First-principles data

A (1 1 1)-oriented surface of K2PtCl6-type K2TiCl6 (11.2 Å film) was studied in DFT (r2SCAN), where its surface energy equals 0.1 J m⁻².

A (11-23)-oriented surface of rhombohedral Fe3CoGa (R-3m, #166) was studied in DFT (r2SCAN), where its surface energy equals 2.3 J m⁻².

A (0 0 1)-oriented surface of orthorhombic ZrSb (Cmcm, #63) was studied in DFT (r2SCAN) (remark: perhaps lowered by a distortion), where its surface energy equals 0.9 J m⁻².

Within DFT (r2SCAN), the (20-21) surface of CuReN2 (P63/mmc) (remark: may be polar) is found to have a surface energy of 2.6 J m⁻².

A (0001)-oriented surface of hexagonal Ba3CaGa3 (P63/mmc, #194) was studied in DFT (r2SCAN), where its surface energy equals 0.5 J m⁻².

A (0 0 1)-oriented surface of tetragonal Zr2Si (I4/mcm, #140) was studied in DFT (r2SCAN), where its surface energy equals 2.1 J m⁻².

A (1 1 0)-oriented surface of tetragonal TiRu5Si4 (P4/mmm, #123) (8.3 Å film) was studied in SOGGA (remark: doubtful: it includes the strain energy of another functional's geometry), where its surface energy equals 2.3 J m⁻².

Within DFT (r2SCAN), a (11-20)-oriented surface of rhombohedral Ba4ZrO6 (R-3c, #167) (2 Ba termination above 2 O) is found to have a surface energy of 0.7 J m⁻².

A (0 0 1)-oriented surface of orthorhombic SrHfO3 (Pnma, #62) was studied in DFT (r2SCAN), where its surface energy equals 1.4 J m⁻².

The (10-12) surface of YAlTeO6 (P-31c) was studied in DFT (r2SCAN), where its surface energy equals 1.3 J m⁻².

Within DFT (r2SCAN), a (1 0 0)-oriented surface of orthorhombic WIr (Pnma, #62) is found to have a surface energy of 3.1 J m⁻².

A (0 0 1)-oriented surface of orthorhombic Rb2InGe4As7 (Pmn21, #31) was studied in r2SCAN+rVV10, where its surface energy equals 0.3 J m⁻².

Within DFT (r2SCAN), the (0001) surface of MgIr2 (P63/mmc) (ending in half a plane of Ir over Mg) is found to have a surface energy of 2.2 J m⁻².

A (1 1 0)-oriented surface of cubic MnRuCoGa (F-43m, #216) (8.2 Å film) was studied in PET-OMat-S (machine-learned potential), where its surface energy equals 2.0 J m⁻².

A (10-10)-oriented surface of hexagonal NaNb3O5F6 (P6322, #182) was studied in DFT (r2SCAN), where its surface energy equals 0.4 J m⁻².

A (0 1 0)-oriented surface of orthorhombic MgTe2 (Pnnm, #58) (10.6 Å film) was studied in HISS+SOC (remark: doubtful: it includes the strain energy of another functional's geometry), where its surface energy equals 0.3 J m⁻².

Within DFT (r2SCAN), a (1 0 1)-oriented surface of tetragonal LiMg4InSi (P4/mmm, #123) is found to have a surface energy of 0.6 J m⁻².

Within DFT (r2SCAN), a (1 0 0)-oriented surface of monoclinic Bi5Fe2O12 (C2/m, #12) (Bi termination above Bi and 2 O) is found to have a surface energy of 0.4 J m⁻².

A (1 1 0)-oriented surface of monoclinic Al2Se3 (Cc, #9) was studied in DFT (r2SCAN) (remark: may be polar), where its surface energy equals 0.4 J m⁻².

A (1 1 0)-oriented surface of tetragonal Nb5WMn4 (P4/mmm, #123) (6.5 Å film) was studied in DFT (r2SCAN) (remark: doubtful: the cells may be in different spin or electronic states, so their differences needn't come from the stated change), where its surface energy equals 2.2 J m⁻².

Within DFT (r2SCAN), a (1 3 1)-oriented surface of monoclinic TiNb2C2 (C2/c, #15) is found to have a surface energy of 2.1 J m⁻².

The (010) surface of InGa7Se20 (Cm) was studied in r2SCAN+rVV10 (remark: perhaps lowered by a distortion), where its surface energy equals 0.5 J m⁻².

The (10-11) surface of Ca3TmRh8 (R3m) was studied in DFT (r2SCAN), where its surface energy equals 1.7 J m⁻².

Within vdW-DF-cx, a (10-10)-oriented surface of hexagonal MnCuGa (P-62m, #189) (14.1 Å film) (remark: doubtful: it includes the strain energy of another functional's geometry) is found to have a surface energy of 2.0 J m⁻².

The (01-11) surface of Nb2C (P-3m1) was studied in DFT (r2SCAN), where its surface energy equals 2.5 J m⁻².

A (1 0 1)-oriented surface of tetragonal HfTiWGa4 (I-4m2, #119) was studied in DFT (r2SCAN), where its surface energy equals 1.6 J m⁻².

The (010) surface of YPd5Hg4 (Cmmm) was studied in DFT (r2SCAN), where its surface energy equals 0.4 J m⁻².

The (210) surface of CuS2 (Pa-3) was studied in DFT (r2SCAN), where its surface energy equals 0.4 J m⁻².

A (1 1 0)-oriented surface of tetragonal Sc3Ni2Ga (P4/mmm, #123) (9.0 Å film) was studied in MACE-MPA-0 (machine-learned potential), where its surface energy equals 1.1 J m⁻².

A (1 0 0)-oriented surface of cubic HgAl2O4 (Fd-3m, #227) was studied in DFT (r2SCAN), where its surface energy equals 0.9 J m⁻².

Within DFT (r2SCAN), a (1 1 1)-oriented surface of monoclinic Th4B2C5 (C2/m, #12) is found to have a surface energy of 1.3 J m⁻².

A (3 0 1)-oriented surface of orthorhombic BiInTe (Pnma, #62) was studied in r2SCAN+rVV10 (remark: perhaps lowered by a distortion), where its surface energy equals 0.5 J m⁻².